Calculated properties

Calculations on As2SeS2 in R-3m with r²SCAN+rVV10 yield a band gap pressure coefficient of -31.3 meV/GPa, a calculated derivative of the band gap with respect to ln V of 1.06 eV, a calculated change in the smallest direct energy gap per unit volumetric strain of 3.16 eV and a B of 34.0 GPa. With r2SCAN meta-GGA, we obtain for BO3Rh in R-3c, #167 a band gap pressure coefficient of 17.2 meV/GPa, a calculated derivative of the band gap with respect to ln V of -3.78 eV, a calculated change in the smallest direct energy gap per unit volumetric strain of -4.34 eV and a B of 220 GPa. Calculations on strontium ruthenium oxide (Sr2Ru7O18) in P-1, #2 with r2SCAN meta-GGA yield a band gap pressure coefficient of -4.6 meV/GPa, a calculated derivative of the band gap with respect to ln V of 0.56 eV, a calculated change in the smallest direct energy gap per unit volumetric strain of 0.63 eV, a relative change in magnetic moment per unit volumetric strain, (dM/M)/(dV/V) of 0.28 and a B of 123 GPa. With r²SCAN+U, we obtain for scandium tantalum vanadium oxide (ScTaV2O6) in R3, #146 a band gap pressure coefficient of -15.3 meV/GPa, a calculated derivative of the band gap with respect to ln V of 2.74 eV, a calculated change in the smallest direct energy gap per unit volumetric strain of 2.14 eV, a relative change in magnetic moment per unit volumetric strain, (dM/M)/(dV/V) of 0.39 and a B of 180 GPa. With r²SCAN+rVV10, we obtain for ZrS3 in P21/m a band gap pressure coefficient of -24.8 meV/GPa, a calculated derivative of the band gap with respect to ln V of 0.94 eV, a calculated change in the smallest direct energy gap per unit volumetric strain of -0.38 eV and a B of 37.9 GPa. With r²SCAN+rVV10, we obtain for C20H22Mo2N2O8 in P-1, #2 a band gap pressure coefficient of 34.1 meV/GPa, a calculated derivative of the band gap with respect to ln V of -0.44 eV, a calculated change in the smallest direct energy gap per unit volumetric strain of -0.55 eV and a B of 12.8 GPa. With r²SCAN+rVV10, we obtain for C12H22CoN4O6 in P-1, #2 a band gap pressure coefficient of -25.6 meV/GPa, a calculated derivative of the band gap with respect to ln V of 0.44 eV, a calculated change in the smallest direct energy gap per unit volumetric strain of 0.34 eV, a relative change in magnetic moment per unit volumetric strain, (dM/M)/(dV/V) of -0.01 and a B of 17.3 GPa. Calculations on BiN3O9 in P21/c, #14 with r²SCAN+rVV10 yield a band gap pressure coefficient of -29.1 meV/GPa, a calculated derivative of the band gap with respect to ln V of 0.62 eV, a calculated change in the smallest direct energy gap per unit volumetric strain of 0.60 eV and a B of 21.3 GPa. With r2SCAN meta-GGA, we obtain for rubidium chromium sulfide (RbCr3S5) in C2/m, #12 a band gap pressure coefficient of -19.7 meV/GPa, a calculated derivative of the band gap with respect to ln V of 1.11 eV, a calculated change in the smallest direct energy gap per unit volumetric strain of 1.09 eV, a relative change in magnetic moment per unit volumetric strain, (dM/M)/(dV/V) of 0.31 and a B of 56.4 GPa. Calculations on C2H8Cl2CuN4 in C2/c, #15 with r²SCAN+rVV10 yield a band gap pressure coefficient of -19.8 meV/GPa, a calculated derivative of the band gap with respect to ln V of 0.31 eV, a calculated change in the smallest direct energy gap per unit volumetric strain of 0.25 eV, a relative change in magnetic moment per unit volumetric strain, (dM/M)/(dV/V) of 0.00 and a B of 15.8 GPa. With r²SCAN+rVV10, we obtain for C12H19NO4 in P21, #4 a band gap pressure coefficient of -75.0 meV/GPa, a calculated derivative of the band gap with respect to ln V of 1.22 eV, a calculated change in the smallest direct energy gap per unit volumetric strain of 1.23 eV and a B of 16.3 GPa. Calculations on CsKMo3O10 in P-1 with r2SCAN meta-GGA yield a band gap pressure coefficient of -6.1 meV/GPa, a calculated derivative of the band gap with respect to ln V of 0.11 eV, a calculated change in the smallest direct energy gap per unit volumetric strain of 0.27 eV and a B of 18.6 GPa.